1. SrYScTe4 (No. 10): r2SCAN mean atomic volume 35 Å³ per atom
2. Ru3IrHgSb9Te3 (R3), temperature: 300: Boltzmann equation in r2SCAN r²SCAN-calculated mean κ_ph at 300 K 5.54 W m⁻¹ K⁻¹, r2SCAN BTE phonon thermal conductivity κ_ph in the direction of poorest heat conduction at 300 K 5.46 W m⁻¹ K⁻¹, anisotropy factor κ_lat(max)/κ_lat(min) at T = 300 K from the BTE with the r2SCAN meta-GGA 1.04, r2SCAN BTE mode-averaged phonon linewidth normalized by frequency at 300 K 0.46 %, Wigner coherence term as a fraction of the total lattice thermal conductivity at 300 K (r2SCAN, Boltzmann transport) 1.93 %
3. LiSmS2 (No. 166): r2SCAN density 4.28 g/cm³, signed distance to the hull of all other phases (positive above) -10 meV/atom
4. Sc3Pd4 (R-3): r2SCAN (remark: metallic, and in good metals electrons carry most of the heat) bulk modulus divided by modulus of rigidity 4.34, P-wave velocity V_P 4.56 km/s, S-wave velocity V_S 1.91 km/s, average elastic wave velocity v_m 2.16 km/s, Debye temperature 249 K, minimum phonon thermal conductivity 0.69 W m⁻¹ K⁻¹
5. Nb6Mo2Ga (No. 164): r2SCAN average Nb Bader charge 0.36 e, average Mo Bader charge -0.75 e, average Ga Bader charge -0.67 e
6. Ge2MnSe4 (No. 12), spins up-up-down: r2SCAN+rVV10 highest spin moment of any atom 3.607 μB
7. Ti2W3 (No. 166): r2SCAN D(E) averaged from about 0.2 eV below to about 0.2 eV above E_F 1.066 states/eV per atom
8. Sc2RuAu (No. 123), (001) facet, top layer Au, then Sc: r2SCAN E_vac − E_F 4.6 eV
9. Sc2Mg (P-3m1): r2SCAN bare Drude plasma energy 3.31 eV, smallest principal Drude plasma energy ħω_p 2.79 eV, ħω of the lowest plasmon 12.48 eV, plasmonic quality factor −ε_1/ε_2 at 633 nm 0.17, solar energy absorption of an opaque layer 40 %, light transmittance τ_v of a 10 nm layer 26 %
10. Cd2FeHgTe4 (No. 25): HSE06 calculated electronic band gap 1.5 eV
11. C10H9N (P21/c): r2SCAN+rVV10 conduction-band effective mass 2.30 m_e
12. Ti3ReNi2 (No. 123), -3% uniaxial strain along [100]: r2SCAN+rVV10 mean atomic volume 14 Å³ per atom
13. Ce2Cl5F2 (No. 65): r2SCAN+U number of electrons in occupied 5d states per Ce atom 1.3, DOS-weighted average of E − E_VBM over occupied Ce 5d states -3.33 eV, number of electrons in occupied 4f states per Ce atom 0.9, DOS-weighted average of E − E_VBM over occupied Ce 4f states -0.90 eV, number of electrons in occupied 3p states per Cl atom 5.3, DOS-weighted average of E − E_VBM over occupied Cl 3p states -2.01 eV
14. amorphous 90.5Al2O3–9.5ZrO2 (mol%): r2SCAN+rVV10 (remark: a learned potential made the glass) κ_min (Cahill-Pohl, 300 K) 1.4 W m⁻¹ K⁻¹, Cahill-Pohl lower limit to the thermal conductivity at high T 1.9 W m⁻¹ K⁻¹, longitudinal speed of sound 7.96 km/s, transverse acoustic velocity 4.45 km/s
15. chalcopyrite MgGeSb2, Li atom occupying a Mg lattice site (Li_Mg), in the growth that favours it most: r2SCAN+rVV10 with HSE06 band edges formation energy (charge 0, Fermi level at VBM) 0.99 eV, formation energy (charge -1, Fermi level at VBM) 1.01 eV
16. magnesium silicofluoride (MgSiF6) (No. 148), p-type transport: HSE06 + SOC (remark: The holes are so heavy that they may hop rather than move in bands, which the calculation assumes) peak τ-scaled power factor σS²/τ at 300 K 19 ×10¹⁰ W/(m K² s), peak τ-scaled power factor σS²/τ at 600 K 21 ×10¹⁰ W/(m K² s), peak τ-scaled power factor σS²/τ at 900 K 19 ×10¹⁰ W/(m K² s)
17. Na3Ce2ScSe6 (No. 12): r2SCAN+rVV10 maximum spin moment within an atomic sphere 1.01 μB
18. CaRu6As4 (P-6m2): r2SCAN maximum ρλ over the transport axes 27.2 ×10⁻¹⁶ Ω m²
19. ordered Mg0.9375Zn0.0625 (No. 187): r2SCAN elastic tensor component C11 73.6 GPa, elastic tensor component C12 28.8 GPa, elastic tensor component C13 20.0 GPa, elastic tensor component C33 83.2 GPa, elastic tensor component C44 21.7 GPa
20. Y6ZnTe3S2 (No. 12): r2SCAN+rVV10 reflectivity at 450 nm 26 %, reflectivity at 550 nm 30 %, reflectivity at 633 nm 35 %, reflectivity at 650 nm 35 %
21. CdHf2TeO8 (No. 65): r2SCAN electron effective mass along the a axis 0.38 m_e, electron effective mass along b 0.58 m_e, effective mass of electrons along the crystallographic c axis 2.8 m_e
22. Pb5GeBr12 (No. 12): r2SCAN+rVV10 average QTAIM atomic volume of Pb 25.3 Å^3, average QTAIM atomic volume of Ge 18.1 Å^3, average QTAIM atomic volume of Br 38.6 Å^3
23. CrFe2Pd9 (No. 123): r2SCAN heat of formation -0.1 eV/atom
24. MnRhBi3 (No. 65): r2SCAN maximum on-site magnetic moment 4.24 μB, magnetization 0.00 T, Fermi-level spin polarization magnitude 0.00 %, energy by which FM order is favored over the best competing order -25 meV per magnetic atom
25. β-Si3N4 (P63/m), B on Si's site next to C on Si's site: HSE06 defect magnetic moment μ in the q = +1 state 2 μB, defect magnetic moment μ in the q = 0 state 1 μB, defect magnetic moment μ in the q = -1 state 0 μB, defect magnetic moment μ in the q = -2 state 1 μB, defect magnetic moment μ in the q = -3 state 0 μB
26. CaPdAl6 (No. 123): revTPSS D(E) averaged from about 0.2 eV below to about 0.2 eV above E_F 0.290 states/eV per atom
27. CuAuAl2Te4 (No. 31): r2SCAN+rVV10 shifted to the HSE06 gap calculated energy difference ΔE (absorption onset minus band gap) 0.33 eV, direct-transition absorption onset at α = 10 × 10⁴ cm⁻¹ 2.75 eV, direct contribution to the absorption coefficient at 589 nm 3.3 per μm, limiting efficiency of a 0.5-micrometre-thick solar cell based on the direct absorption spectrum 24.7 %
28. Tl3Ge2Br2Cl5 (No. 139): r2SCAN+rVV10 m_e* (DOS) 1.1 m_e, N_C (300 K) 2.8e+19 cm⁻³, energy difference between the first and second conduction bands 0.00 eV, effective mass of holes 0.19 m_e, valence-band density-of-states effective mass 0.49 m_e, valence-band effective DOS at 300 K 8.6e+18 cm⁻³
29. Li2AgSbS4 (No. 121), on the lattice of Li2AgAsS4: r2SCAN lowest optical-branch frequency at the BZ center (negative for an imaginary mode) 44.18 cm-1, average high-frequency dielectric constant 5.633, mean long-wavelength refractive index 2.373
30. Y2TiZnAs2O2 (No. 115): r2SCAN calculated electronic band gap 0.0 eV
31. SrIr2In2 (No. 139): PBEsol D(E) averaged from about 0.2 eV below to about 0.2 eV above E_F 0.461 states/eV per atom, shear modulus (VRH average) 31.87 GPa, Young's modulus E in the Hill approximation 87.11 GPa, single-crystal elastic constant C11 150.4 GPa, single-crystal elastic constant C12 64.85 GPa, single-crystal elastic constant C13 98.20 GPa
32. La3Ag4Sn2 (C2/m): r2SCAN (remark: metallic, and in good metals electrons carry most of the heat) bulk modulus divided by modulus of rigidity 2.04, P-wave velocity V_P 3.61 km/s, S-wave velocity V_S 1.97 km/s, average elastic wave velocity v_m 2.20 km/s, Debye temperature 219 K, minimum phonon thermal conductivity 0.47 W m⁻¹ K⁻¹